First-principles data

With r2SCAN meta-GGA, we obtain for A15 V3Si (space group Pm-3n) a total spin moment of 0.75 μB per formula unit.

Calculations on the Sc-Pt-Al compound Sc$_{4}$Pt$_{3}$Al$_{16}$ (space group P4/mmm, No. 123) with r2SCAN meta-GGA yield a total spin moment of 0.00 μB per formula unit.

With HSE06 hybrid DFT, we obtain for Pd$_{6}$K$_{7}$Se$_{12}$I (space group R3m, No. 160) a total spin moment per formula unit of 0.00 μB.

With HSE06 hybrid DFT, we obtain for manganese iron oxide (Mn$_{2}$FeO$_{3}$) (space group Ibam, No. 72) a total spin moment of 0.00 μB per formula unit.

With r2SCAN meta-GGA, we obtain for Na$_{2}$BH$_{4}$ (space group P2$_{1}$/m, No. 11) a total spin moment of 0.00 μB/formula unit.

With r2SCAN meta-GGA, we obtain for HgMnIO6 (space group C2) a total magnetization per formula unit of 0.00 Bohr magnetons.

Calculations on Ba2Cu3P4 (space group Ibam) with r2SCAN meta-GGA yield a total magnetic moment of 0.00 μB per formula unit.

With r2SCAN meta-GGA, we obtain for LuTaO4 (space group P21) a net magnetic moment of 0.00 μB per formula unit.

With r²SCAN+U, we obtain for lithium nickel molybdenum oxide (Li$_{2}$Ni$_{2}$Mo$_{3}$O$_{12}$) (space group P$\bar{1}$, No. 2) a total magnetization per formula unit of 0.00 Bohr magnetons.

Calculations on rhenium(VI) fluoride (ReF$_{6}$) (space group R$\bar{3}$, No. 148) with PBEsol+SOC (remark: another spin order may be lower) yield a magnetic moment per formula unit of 0.67 μB.

Calculations on yttrium zirconium nitride (YZr$_{5}$N$_{4}$) (space group C2/m, No. 12) with r2SCAN meta-GGA yield a total magnetization per formula unit of 0.00 Bohr magnetons.

With r²SCAN+rVV10, we obtain for germanium disulphide (GeS$_{2}$) (space group Ibam, No. 72) a magnetic moment per formula unit of 0.00 μB.

With r²SCAN+rVV10, we obtain for Cs3Mn2GeCl9 (space group P-3m1) a magnetic moment of 0.00 μB/formula unit.

With r2SCAN meta-GGA, we obtain for ZrRuSb (space group F-43m) a magnetic moment per formula unit of 0.00 μB.

With r²SCAN+U, we obtain for FeMoO₄ (iron(II) molybdate) (space group I4̄m2) a net magnetic moment of 0.00 μB/formula unit.

With r2SCAN meta-GGA, we obtain for cerium neptunium sulfide (CeNpS$_{3}$) (space group Pnma, No. 62) a net magnetic moment of 0.00 μB/formula unit.